PET-MAD, harmonic, on a structure that the potential relaxed and DFT didn't run on Sr2SnWO6 [No. 148] finished: upper-to-lower edge frequency ratio of the lowest phonon band gap (machine-learning potential, 1 if no gap) = 1.15, ZPE (MLIP) = 57.6 meV/atom, S_vib (298 K, MLIP) = 249 J/(mol K)
r²SCAN run on Hf2Mn [Cmcm] finished: energy above hull (E_hull) = 92 meV/atom, cohesive energy Ec = 5.32 eV atom⁻¹, DOS at the Fermi level = 0.61 per eV per atom, Sommerfeld constant without mass enhancement = 4.29 mJ/(mol K²), density = 11.56 g cm⁻³, spin-orbit-corrected formation energy per atom = -0.006 eV atom⁻¹
r²SCAN run on Ca2Mn2C2N [No. 12] finished: energy above hull (E_hull) = 63 meV/atom, cohesive energy Ec = 4.79 eV atom⁻¹, DOS at the Fermi level = 0.22 per eV per atom, Sommerfeld constant without mass enhancement = 3.71 mJ/(mol K²), density = 4.17 g cm⁻³
r²SCAN run on LaAuZn [No. 194] finished: energy above hull (E_hull) = 0.0 meV/atom, cohesive energy Ec = 3.67 eV atom⁻¹, DOS at the Fermi level = 0.63 per eV per atom, Sommerfeld constant without mass enhancement = 4.44 mJ/(mol K²), density = 9.55 g cm⁻³, spin-orbit-corrected formation energy per atom = -0.750 eV atom⁻¹
r²SCAN run on NdIr4B4 [No. 86] (remark: 4f levels left out) finished: energy above hull (E_hull) = 0.0 meV/atom, DOS at the Fermi level = 0.26 per eV per atom, Sommerfeld constant without mass enhancement = 5.40 mJ/(mol K²), density = 13.63 g cm⁻³, spin-orbit-corrected formation energy per atom = -0.612 eV atom⁻¹
r²SCAN run on lithium superoxide (LiO2) [No. 14] finished: energy above hull (E_hull) = 78 meV/atom, cohesive energy Ec = 3.37 eV atom⁻¹, DOS at the Fermi level = 0.08 per eV per atom, Sommerfeld constant without mass enhancement = 0.60 mJ/(mol K²), density = 2.07 g cm⁻³
r²SCAN run on FePd9Te2 [P4/mmm] finished: energy above hull (E_hull) = 83 meV/atom, cohesive energy Ec = 4.00 eV atom⁻¹, DOS at the Fermi level = 0.78 per eV per atom, Sommerfeld constant without mass enhancement = 22.2 mJ/(mol K²), density = 11 g cm⁻³, spin-orbit-corrected formation energy per atom = -0.150 eV atom⁻¹
r2SCAN+rVV10 run on antimony(III) selenide (Sb2Se3) [No. 12] finished: vibrational entropy at 50 K = 40.0 J/(mol K), vibrational entropy at 100 K = 96.0 J/(mol K), vibrational entropy at 200 K = 171.5 J/(mol K), vibrational entropy at 298 K = 219.5 J/(mol K), vibrational entropy at 600 K = 305.0 J/(mol K), vibrational entropy at 1000 K = 368.5 J/(mol K); vs experimental value: Sb2Se3 (orthorhombic, Pnma): standard entropy = 212.1 J/(mol K) (298 K)
PBEsol+DMFT run on TiAlN [I-4m2] finished: electronic specific-heat coefficient γ = 6.651 mJ/(mol K²)
GGA-PBEsol run on fluorite-type mercury(II) fluoride (HgF2) finished: softest optical mode frequency at q = 0 (negative if unstable) = 186.8 1/cm, entropy at 298.15 K = 103.47 J/(mol K)
r²SCAN run on V3Mo7 [C2/m] finished: energy above hull (E_hull) = 7 meV/atom, cohesive energy Ec = 5.46 eV atom⁻¹, DOS at the Fermi level = 0.47 per eV per atom, Sommerfeld constant without mass enhancement = 11.0 mJ/(mol K²), density = 9.21 g cm⁻³
r²SCAN run on CeHf3O8 [No. 1] finished: vibrational entropy at 50 K = 16 J/(mol K), vibrational entropy at 100 K = 60 J/(mol K), vibrational entropy at 200 K = 157 J/(mol K), vibrational entropy at 298 K = 241 J/(mol K), vibrational entropy at 600 K = 422 J/(mol K), vibrational entropy at 1000 K = 569 J/(mol K)
PBEsol+DMFT run on MnZn4Cd2 [No. 139] (remark: not the ground state) finished: electronic specific-heat coefficient γ = 12.404 mJ/(mol K²)
PBEsol+DMFT run on Ta2Mo5 [C2/m] finished: electronic specific-heat coefficient γ = 9.058 mJ/(mol K²)
r2SCAN+DMFT at 600 K with a fixed double counting run on Cr6Co3NiSi2C2 [No. 46] finished: magnetic-ion contribution to the states at the poorer edge of the DMFT gap (0 if there is no gap or a wide band sets it) = 0.00 %, electronic heat capacity coefficient by DMFT = 74 mJ/(mol K²)
PBEsol+DMFT run on NiAu [No. 129] finished: electronic specific-heat coefficient γ = 19.166 mJ/(mol K²)
r²SCAN run on MoNi3Pt [No. 2] finished: energy above hull (E_hull) = 104 meV/atom, cohesive energy Ec = 5.10 eV atom⁻¹, DOS at the Fermi level = 1.08 per eV per atom, Sommerfeld constant without mass enhancement = 12.70 mJ/(mol K²), density = 12.43 g cm⁻³, spin-orbit-corrected formation energy per atom = -0.050 eV atom⁻¹
r2SCAN, harmonic, at constant volume run on TlBi12O20 [I23] finished: CV(298 K) from r2SCAN harmonic phonons = 713 J/(mol K)
r²SCAN run on PrNi5 [No. 191] finished: energy above hull (E_hull) = 0.0 meV/atom, DOS at the Fermi level = 0.72 per eV per atom, Sommerfeld constant without mass enhancement = 10.26 mJ/(mol K²), density = 8.68 g cm⁻³, total moment (4f moments not included) = 1.85 μB per formula unit; vs experimental value: Sommerfeld coefficient = 40.02 mJ/(mol K²) (hexagonal), density = 8.55 g/cm³ (CaCu5 type, X-ray density from lattice constants)
r²SCAN run on GdRuRhGe2 [No. 119] finished: energy above hull (E_hull) = 0.0 meV/atom, cohesive energy Ec = 5.54 eV atom⁻¹, DOS at the Fermi level = 0.33 per eV per atom, Sommerfeld constant without mass enhancement = 3.90 mJ/(mol K²), density = 9.50 g cm⁻³
PET-MAD, harmonic, on a structure that the potential relaxed and DFT didn't run on Ga2Ge7 [R-3m] finished: upper-to-lower edge frequency ratio of the lowest phonon band gap (machine-learning potential, 1 if no gap) = 1, ZPE (MLIP) = 32.5 meV/atom, S_vib (298 K, MLIP) = 305.1 J/(mol K)
PBEsol+DMFT run on CdI2-type vanadium ditelluride (VTe2), +3% biaxial strain in the (0001) plane, other dimensions held finished: electronic specific-heat coefficient γ = 20.157 mJ/(mol K²)
r²SCAN run on Hf2TiIn [P4/mmm] finished: energy above hull (E_hull) = 18 meV/atom, cohesive energy Ec = 5.12 eV atom⁻¹, DOS at the Fermi level = 0.35 per eV per atom, Sommerfeld constant without mass enhancement = 3.28 mJ/(mol K²), density = 10.34 g cm⁻³, spin-orbit-corrected formation energy per atom = -0.176 eV atom⁻¹
PBEsol+DMFT run on WIrNi2Ge2 [No. 99] finished: electronic specific-heat coefficient γ = 11.424 mJ/(mol K²)